DFT results

monoclinic Pd6CoNi2Sn3 in C2/m, monoclinic
functional: MACE-MPA-0 (machine-learned potential)
cell volume V: 372.0 Å³
number of formula units Z: 2
volume per atom: 15.50 Å³